LaBiIn2O6 (Imm2)
functional: PBEsol
volume of the unit cell (Z = 2): 278.8 Å³

beta-strontium disilicide
functional: PBE
volume of the unit cell (Z = 4): 275.7 Å³

orthorhombic SrRhGa intermetallic (Pnma)
functional: r2SCAN
volume of the unit cell: 254.4 Å³
number of atoms in the cell: 12
volume per atom: 21.20 Å³

monoclinic ordered Al₀.₅Ga₀.₅Te (Cm)
functional: rVV10
volume of the unit cell: 766.3 Å³
number of atoms in the cell: 24

rock-salt CaS (Fm-3m)
functional: LDA
volume of the unit cell (Z = 4): 172.3 Å³

monoclinic nickel rhodium sulfide (NiRhS₄) (P2₁/c)
functional: r2SCAN
volume of the unit cell: 185.4 Å³
number of formula units Z: 2

monoclinic lutetium hafnium selenide (Lu₈Hf₃Se₁₈) (C2)
functional: r2SCAN+rVV10
volume of the unit cell (Z = 4): 3043 Å³

SnO2 (P6222)
functional: PBE
volume of the unit cell: 207.9 Å³
number of atoms in the cell: 9
volume per atom: 23.10 Å³

CsZnP (I4/mmm)
functional: HSE06
volume of the unit cell (24 atoms): 1038 Å³

CsCl-type TaRu
functional: optB86b-vdW
volume of the unit cell: 31.45 Å³
number of atoms in the cell: 2
volume per atom: 15.72 Å³

cubic gold indium chromium telluride (AuInCr₄Te₈) (F-43m)
functional: MACE-MPA-0 (machine-learned potential)
volume of the unit cell (56 atoms): 1585 Å³
volume per atom: 28.31 Å³

cubic ScRh₃ intermetallic (Pm-3m)
functional: vdW-DF3-opt2
volume of the unit cell (4 atoms): 59.07 Å³
volume per atom: 14.77 Å³